Calculated properties

Task: estimate the SevenNet-l3i5 (machine-learned potential) result for cubic TiZr3O8 [P-43m].
Answer: unit cell volume 135.6 Å³ and number of formula units Z 1

Q: What does DFT-r2SCAN give for monoclinic Tl5Cl3Br2 [C2/m]?
A: The unit-cell volume is 696.1 Å³, the number of formula units Z is 2 and the volume per atom is 34.81 Å³.

Q: What does PET-MAD-S 1.6 (machine-learned potential) give for tetragonal AlWZr2 [P4/mmm]?
A: The conventional cell volume is 77.10 Å³ and the number of formula units Z is 1.

Task: estimate the DFT (LDA) result for monoclinic ordered Ta0.5Nb0.5P [Cm].
Answer: unit cell volume 243.8 Å³ and number of atoms in the cell 16